DFT results

* NaTm(CO3)2 [C2/c]: DFT (r2SCAN) volume of the conventional unit cell 472.4 Å³, number of formula units Z 4
* CuAuBr$_{4}$ [P4$_{2}$/m]: r2SCAN+rVV10 volume of the conventional unit cell 349.6 Å³, number of formula units Z 2, volume per atom 29.13 Å³
* rock-salt magnesium sulphide: DFT (r2SCAN) volume of the conventional unit cell 140.1 Å³, number of formula units Z 4, volume per atom 17.52 Å³
* Sr$_{17}$Ta$_{10}$S$_{42}$ [P1]: r2SCAN+rVV10 volume of the conventional unit cell 1772 Å³, number of formula units Z 1, volume per atom 25.68 Å³
* RbLa$_{4}$InTe$_{4}$ [P2/m]: r2SCAN+rVV10 volume of the conventional unit cell (20 atoms) 735.0 Å³
* UCuGa [P$\bar{6}$2m]: DFT (PBEsol) volume of the conventional unit cell (9 atoms) 154.4 Å³
* Na$_{2}$BaO [I4/mmm]: DFT (r2SCAN) volume of the conventional unit cell (Z = 10) 1169 Å³
* Ta2Co [I4/mcm]: DFT (r2SCAN) volume of the conventional unit cell 183.6 Å³, number of atoms in the cell 12, volume per atom 15.30 Å³